Calculated properties

Within r²SCAN+D4, Ca2SiO4 (space group Fddd) is found to have a lowest q = 0 optical phonon frequency ν_opt (minus sign if imaginary) of 112.9 cm^-1, an ε_∞ (isotropic average) of 2.943 and an orientationally averaged refractive index in the long-wavelength limit of 1.716. When Ca2SiO4 (larnite) is measured, the refractive index is 1.715 (at 589 nm, single tabulated value). B2BaLaPd8 (space group P6/mmm) was studied in r2SCAN, where its abs(C_Q) for La equals 108 MHz, its maximum lanthanum nuclear quadrupole resonance (NQR) frequency equals 23.1 MHz, its V_zz(B) equals -0.58 ×10²¹ V/m², its electric field gradient asymmetry η at the boron nucleus equals 0.00, its abs(C_Q) for B equals 0.574 MHz and its maximum boron nuclear quadrupole resonance (NQR) frequency equals 0.287 MHz. Within r2SCAN, BeHg2S4Zn (space group P3m1) (remark: without LO-TO splitting) is found to have an ω_max(Γ) of 598 cm^-1. Within r2SCAN, ZnV2O4 (space group Cm) is found to have a mean-field transition temperature T_MF of 300 K. An O vacancy (Vac_O) in BiCa2O6V (space group Cmc2_1) (8b position, fractional coordinates 0.15, 0.5, 0.75) was studied in HSE06 (remark: further charges may be stable), where its (+2/0) charge transition level above the VBM equals 2.32 eV and its (+2/0) charge transition level below the CBM equals 1.88 eV. Within r2SCAN, thulium tantalate (space group P2/c) is found to have a shear modulus of 77.7 GPa, a Young's modulus of 200 GPa, a Poisson's ratio ν of 0.29, a ρ_calc of 9.67 g/cm3, an incompressibility K of 149 GPa and an A^U of 0.53. Within r2SCAN, Cd2CuGaTe4 (space group I-4) is found to have a magnetic moment of 0.0 μB/atom. CuIrLa2 (space group P4/mmm) was studied in r2SCAN, where its worst-axis ρ_0λ equals 16.6 ×10⁻¹⁶ Ω m². Within r²SCAN with HSE06 band edges, AlP (001) with an AuIn2 overlayer (remark: this method failed its lab check) is found to have an n-type Schottky barrier of 0.95 eV and a p-type Schottky barrier of 1.31 eV. Within r2SCAN, Be (space group Im-3m) is found to have a shear modulus of 87.5 GPa, a Young's modulus of 215 GPa, a Poisson's ratio ν of 0.23, a ρ_calc of 1.92 g/cm3, an incompressibility K of 134 GPa and an A^U of 8.9. In experiments on it, the density is 1.806 g/cm³ (bcc, 1523 K). In experiments on Be (30-layer polytype, P63/mmc), the Poisson's ratio is 0.08 (polycrystal, O-30H grade, slight BeO content). In experiments on Be (P63/mmc), the shear modulus is 141 GPa (293 K, low reliability) and the Young's modulus is 303 GPa (298 K). In experiments on Be (hcp, P63/mmc), the bulk modulus is 115 GPa. Within r²SCAN+rVV10, C3H6AgClN4 (space group Pnma) is found to have an electron effective mass along the a axis of 2.3 m_e, a m_e*[010] of 5.2 m_e and a conduction-band effective mass along c of 5.8 m_e. Within HSE06 with spin–orbit coupling, holes in KNaS2O7 (space group P-1) (remark: The holes are so heavy that they may hop rather than move in bands, which the calculation assumes) is found to have a largest ratio of power factor to scattering time at 300 K of 5.4 ×10¹⁰ W/(m K² s), a largest ratio of power factor to scattering time at 600 K of 5.4 ×10¹⁰ W/(m K² s) and a largest ratio of power factor to scattering time at 900 K of 4.6 ×10¹⁰ W/(m K² s). Within r2SCAN, Ti12Sn3Bi (space group Pmmm) is found to have an E_f of -0.3 eV/atom. Within DD-RSH-CAM, an O vacancy (VO) in cubic lutetium oxide is found to have a ZPL position for hole capture by a center of charge +1 of 3.79 eV, a lattice reorganization energy λ (h⁺ capture, initial q = +1) of 1.14 eV, an avg. phonon energy (h⁺ capture at q = +1) of 48 meV, a Huang–Rhys factor S (lower bound, hole capture, q = +1) of 23.8, a classical barrier for nonradiative hole capture in charge state +1 of 1.53 eV and a luminescence band maximum for radiative capture of a hole by the defect with charge +1 of 2.65 eV. Within r²SCAN+rVV10, C34H28O2 (space group P-1) is found to have a C 2p electron count per atom (filled states) of 2.8, a normalized first moment of the occupied C 2p projected density of states about the VBM of -4.29 eV, a H 1s electron count per atom (filled states) of 0.7, a normalized first moment of the occupied H 1s projected density of states about the VBM of -5.31 eV, an O 2p electron count per atom (filled states) of 4.6 and a normalized first moment of the occupied O 2p projected density of states about the VBM of -3.18 eV. Zn2Ga2Al3 (space group P-1) was studied in r2SCAN, where its ratio of absorption cross-section to particle volume for a small sphere suspended in water at wavelengths of 400 to 700 nm equals 4.9 μm²/μm³ and its ratio of absorption cross-section to particle volume for a small sphere suspended in water at wavelengths of 700 to 1350 nm equals 1.4 μm²/μm³.